Q: What does r2SCAN give for Ca2Ir3PdSn4 (space group P-4m2)?
A: The C_abs/V of a small sphere in water (400–700 nm) is 27 μm²/μm³ and the C_abs/V of a small sphere in water (700–1350 nm) is 4.9 μm²/μm³.

Q: What does r2SCAN give for NiPd5 (space group P4/mmm, tetragonal)?
A: The volume per atom is 14.3 Å³/atom.

Q: What does HSE06 give for interfacial P occupying Ge or Si lattice sites in the SiO2/Si0.5Ge0.5(001) heterostructure (impurity sheet density 1.62×10¹⁴ cm⁻²) (remark: an idealized interface; this method failed its lab check)?
A: The energy of segregation to the interface from within Si0.5Ge0.5 is -0.25 eV.

Q: What does r2SCAN give for Sr3Ni (space group Pnma, orthorhombic)?
A: The PDOS(E_F) of strontium 4d orbitals per eV per atom of Sr is 0.53 and the PDOS(E_F) of nickel 3d orbitals per eV per atom of Ni is 0.27.

Q: What does r2SCAN give for Sr2PtIn2 (space group C2/m, monoclinic)?
A: The calculated energy band gap is 0.00 eV.

Task: estimate the r2SCAN+rVV10 result for C8H18Br4Si2 (space group P-1).
Answer: stiffness coefficient c44 4.1 GPa, stiffness coefficient c55 4.6 GPa, stiffness coefficient c66 5.4 GPa, stiffness coefficient c14 0.5 GPa, stiffness coefficient c15 -0.2 GPa and stiffness coefficient c16 1.3 GPa

Q: What does r2SCAN+rVV10 give for Ta8Mo7S (space group P4mm, tetragonal)?
A: The volumetric mass density is 13.49 g/cm3, the formation energy ΔE_cp relative to the most competing phases is 19 meV atom⁻¹, the cohesive energy is 7.28 eV atom⁻¹ and the DOS at E_F is 0.57 per eV per atom.

Q: What does r2SCAN+rVV10 shifted to the HSE06 gap give for Cs2SiAs2 (space group Ibam)?
A: The refractive index in the long-wavelength limit is 2.45, the high-frequency dielectric constant ε_∞ is 6.02, the n at 589 nm is 2.75, the birefringence in the long-wavelength limit is 0.331, the double refraction for 589 nm light is 0.527 and the direct absorption onset at α = 1 μm⁻¹ is 2.27 eV.

Q: What does r2SCAN give for Cs2CeO3 (space group Cmc2_1, orthorhombic)?
A: The stiffness coefficient c44 is 19.8 GPa, the stiffness coefficient c55 is 6.6 GPa and the stiffness coefficient c66 is 9.9 GPa.

Q: What does r2SCAN+rVV10 with HSE06 band edges give for a F dopant on a Te site in ScSbTe3 (space group Pnma, orthorhombic) (Wyckoff site 4c, atomic coordinates 0.49, 0.25, 0.62)?
A: The photoluminescence linewidth at room temperature for recombination of a valence-band hole with the defect in charge state -1 is 0.31 eV.

Task: estimate the r2SCAN+rVV10 result for Fm-3m Co(111) on P-3m1 Ge2Sb2Te5(0001).
Answer: shortest nearest-neighbor distance across the interface 2.63 Å and potential step due to the interface dipole 0.971 eV

Task: estimate the r2SCAN + SOC result for electrons in hexagonal GST-147 (space group P-3m1, trigonal) (remark: The undoped crystal's own electrons and holes change the coefficient by 10 μV/K or more up to 10¹⁸ per cm³ at 300 K, up to 10¹⁹ at 600 K and up to 10²⁰ at 900 K, and the second set's often at heavier doping and lower temperature too. Those values, of which some even have their sign reversed, hang on the gap, and on giving electrons and holes the same relaxation time. r2SCAN usually makes a gap too narrow. HSE06 gives these bands a gap of 0.10 eV).
Answer: Seebeck coefficient (1e+21 cm⁻³ doping, 900 K) -102 uV/K

Task: estimate the a dielectric-dependent hybrid + SOC result for the interface of β-Al1.5In0.25Ga0.25O3 with β-Al0.5Ga1.5O3 on a (−201) β-Al0.5Ga1.5O3 substrate.
Answer: conduction band offset E_c(β-Al0.5Ga1.5O3) − E_c(β-Al1.5In0.25Ga0.25O3) -0.672 eV, calculated energy gap of β-Al1.5In0.25Ga0.25O3 6.337 eV and calculated energy gap of β-Al0.5Ga1.5O3 5.554 eV

Q: What does HSE06 give for Ba4ZrTi3O12 (space group I4mm, tetragonal)?
A: The volumetric mass density is 6.12 g/cm3 and the formation energy ΔE_cp relative to the most competing phases is 7 meV atom⁻¹.

Q: What does r2SCAN+U give for TiV3O8 (space group P1, triclinic)?
A: The effective mass of electrons is 4.30 m0.

Task: estimate the r2SCAN result for Sc2Ni17 (space group R-3m, rhombohedral).
Answer: Sc-site V_zz 1.47 ×10²¹ V/m², EFG asymmetry parameter η at the Sc site 0.00, size of the Sc NMR quadrupolar coupling C_Q 7.80 MHz and highest NQR transition frequency for Sc 1.67 MHz